Calculated properties

CsCl-type YRh
functional: r2SCAN, harmonic
r2SCAN ratio of the top to the bottom of the first phonon gap (1 if gapless): 1
E_ZPE (r2SCAN): 23.8 meV/atom
S_vib(298 K, r2SCAN): 77.6 J/(mol K)
r2SCAN harmonic volumetric specific heat at 298 K: 2.01 MJ/(m³·K)

Ta2VO6 in P4_2/mnm, tetragonal
functional: r2SCAN+U
vibrational contribution to the entropy at 50 K: 11.7 J/(mol K)
vibrational contribution to the entropy at 100 K: 41.4 J/(mol K)
vibrational contribution to the entropy at 200 K: 109.8 J/(mol K)
vibrational contribution to the entropy at 298 K: 170.1 J/(mol K)
vibrational contribution to the entropy at 600 K: 304.2 J/(mol K)
vibrational contribution to the entropy at 1000 K: 413.1 J/(mol K)

MnPd6Sb in P4/mmm, tetragonal
functional: DFT (r2SCAN)
energy above the ground-state hull: 8 meV/atom
E_coh: 4.18 eV atom⁻¹
density of states at the Fermi level: 0.49 per eV per atom
bare electronic specific heat coefficient γ: 9.28 mJ/(mol K²)
density: 10.89 g/cc
E_form (SOC): -0.381 eV atom⁻¹

PaCuGeO in P4/nmm, tetragonal
functional: DFT (r2SCAN)
energy above the ground-state hull: 0.0 meV/atom
E_coh: 5.94 eV atom⁻¹
density of states at the Fermi level: 0.22 per eV per atom
bare electronic specific heat coefficient γ: 2.08 mJ/(mol K²)
density: 10.37 g/cc
E_form (SOC): -1.701 eV atom⁻¹

Mg3NiO4 in Cmmm, orthorhombic
functional: r2SCAN+U
vibrational contribution to the entropy at 50 K: 1.6 J/(mol K)
vibrational contribution to the entropy at 100 K: 13.6 J/(mol K)
vibrational contribution to the entropy at 200 K: 64.8 J/(mol K)
vibrational contribution to the entropy at 298 K: 116.8 J/(mol K)
vibrational contribution to the entropy at 600 K: 236.0 J/(mol K)
vibrational contribution to the entropy at 1000 K: 333.6 J/(mol K)

La3Mg4Pt4 in Immm, orthorhombic
functional: DFT (r2SCAN)
energy above the ground-state hull: 5 meV/atom
E_coh: 4.72 eV atom⁻¹
density of states at the Fermi level: 0.54 per eV per atom
bare electronic specific heat coefficient γ: 13.9 mJ/(mol K²)
density: 8.68 g/cc
E_form (SOC): -0.936 eV atom⁻¹

Ba3Pd2Ga3 in Cmcm, orthorhombic
functional: DFT (r2SCAN)
energy above the ground-state hull: 67 meV/atom
E_coh: 3.44 eV atom⁻¹
density of states at the Fermi level: 0.68 per eV per atom
bare electronic specific heat coefficient γ: 12.88 mJ/(mol K²)
density: 6.24 g/cc

Eu3AsSe2 in Immm, orthorhombic
functional: r2SCAN+rVV10
energy above the ground-state hull: 0.0 meV/atom
E_coh: 4.68 eV atom⁻¹
density of states at the Fermi level: 1.25 per eV per atom
bare electronic specific heat coefficient γ: 17.64 mJ/(mol K²)
density: 6.87 g/cc